Simulation summary

| Formula | Space group | Functional | Result |
|---|---|---|---|
| Ge$_{2}$P$_{2}$S$_{6}$ | C2/m, monoclinic | r²SCAN+rVV10 | volume of the unit cell 447.4 Å³; number of formula units Z 2; volume per atom 22.37 Å³ |
| AuAlBrI$_{3}$ | P1, triclinic | optB88-vdW | unit-cell volume 226.5 Å³; number of atoms in the cell 6 |
| SrAg$_{2}$SiSe$_{3}$S | P1, triclinic | r²SCAN+rVV10 | unit cell volume (Z = 1) 190.5 Å³ |
| RuNiGe2 | P4/mmm | MACE-MPA-0 (machine-learned potential) | unit cell volume (4 atoms) 53.70 Å³; volume per atom 13.42 Å³ |
| B1 gallium monophosphide | - | PET-OMAD-S (machine-learned potential) | unit cell volume (Z = 4) 131.8 Å³ |
| ordered Rb$_{0.2}$K$_{0.8}$Cl | Pmmn, orthorhombic | r²SCAN+rVV10 | unit-cell volume (60 atoms) 2021 Å³; volume per atom 33.69 Å³ |
| ScAu$_{4}$ | I4/m, tetragonal | DFT (r2SCAN) | unit cell volume 177.1 Å³; number of atoms in the cell 10; volume per atom 17.71 Å³ |
| Sr$_{3}$Al$_{2}$O$_{6}$ (tristrontium aluminate) | P1, triclinic | hybrid DFT (HSE06) | volume of the unit cell (11 atoms) 189.1 Å³ |
| AcIr | Cmcm, orthorhombic | DFT (r2SCAN) | volume of the unit cell 210.8 Å³; number of formula units Z 4; volume per atom 26.35 Å³ |
| chalcopyrite cadmium silicon diarsenide | I$\bar{4}$2d, tetragonal | DFT (r2SCAN) | unit-cell volume 382.7 Å³; number of formula units Z 4 |
| MnH2C6O4S | No. 15 | r²SCAN+rVV10 | cell volume V 678.7 Å³; number of atoms in the cell 56 |
| YScCuAg | P4mm, tetragonal | DFT (r2SCAN) | unit-cell volume 81.04 Å³; number of formula units Z 1; volume per atom 20.26 Å³ |
| Sc$_{2}$GeO$_{5}$ | C2/c, monoclinic | r²SCAN+rVV10 | unit-cell volume 789.8 Å³; number of atoms in the cell 64; volume per atom 12.34 Å³ |
| YAgTeSe | Cmm2, orthorhombic | DFT (r2SCAN) | unit cell volume 433.9 Å³; number of formula units Z 4 |
| Ir$_{2}$S$_{3}$ (diiridium trisulfide) | Pbcn, orthorhombic | optB86b-vdW | conventional cell volume 316.8 Å³; number of formula units Z 4; volume per atom 15.84 Å³ |
| La2AgAu4Zn3 | P-4m2 | DFT (r2SCAN) | volume of the unit cell 211.0 Å³; number of formula units Z 1 |
| YScIn2N4 | R-3m | DFT (r2SCAN) | conventional cell volume (hexagonal axes) 308.1 Å³; number of atoms in the cell 24; volume per atom 12.84 Å³ |
| ZnGe$_{2}$O$_{5}$ | P$\bar{1}$, triclinic | rigid-ion Morse (force field) | volume of the conventional unit cell (Z = 2) 169.1 Å³ |
| HfSi$_{2}$C$_{3}$ | Pmm2, orthorhombic | DFT (PBEsol) | cell volume 144.4 Å³; number of atoms in the cell 12; volume per atom 12.03 Å³ |
| Mg$_{2}$MnRh | Fm$\bar{3}$m, cubic | DFT (r2SCAN) | unit cell volume 254.4 Å³; number of formula units Z 4; volume per atom 15.90 Å³ |
| Ca$_{2}$La$_{4}$In$_{2}$SO | I4/mmm, tetragonal | DFT (r2SCAN) | conventional cell volume 571.1 Å³; number of formula units Z 2; volume per atom 28.55 Å³ |
| TiSn$_{2}$NbSe$_{3}$S$_{5}$ | Pm, monoclinic | r²SCAN+D3(BJ) | unit cell volume 275.1 Å³; number of formula units Z 1 |
| ZrSn$_{2}$SSe$_{5}$ | P3m1, trigonal | r²SCAN+rVV10 | volume of the conventional unit cell 231.4 Å³; number of atoms in the cell 9 |
| Hf$_{2}$TaTi$_{3}$N$_{6}$ | R32, rhombohedral | r²SCAN+SOC | volume of the unit cell (hexagonal axes, 36 atoms) 374.4 Å³ |
| ordered In$_{0.75}$Ga$_{0.25}$Se | I$\bar{4}$2m, tetragonal | DFT (PBEsol) | unit-cell volume 408.6 Å³; number of atoms in the cell 16 |
| Cu2HgPbS3Se | Cm | DFT (r2SCAN) | unit cell volume (Z = 2) 368.1 Å³ |
| TiMoSe2Te2 | P-6m2 | rev-vdW-DF2 | volume of the conventional unit cell 140.3 Å³; number of formula units Z 1 |
| CaTlO3 | Pm-3m | SCAN | unit-cell volume (5 atoms) 72.90 Å³; volume per atom 14.58 Å³ |
| Al$_{2}$TaVO$_{8}$ | I$\bar{4}$, tetragonal | LDA+U | volume of the unit cell (24 atoms) 219.8 Å³ |
| NbMoIr$_{3}$Co$_{3}$ | Amm2, orthorhombic | DFT (r2SCAN) | unit cell volume 217.0 Å³; number of atoms in the cell 16 |
| PtRhAl$_{2}$ | I4/mmm, tetragonal | vdW-DF2 | unit cell volume 120.0 Å³; number of formula units Z 2; volume per atom 15.00 Å³ |
| Mg$_{3}$Pb$_{3}$S$_{5}$Se | P3m1, trigonal | PET-OMAD-S (machine-learned potential) | unit cell volume 262.5 Å³; number of formula units Z 1 |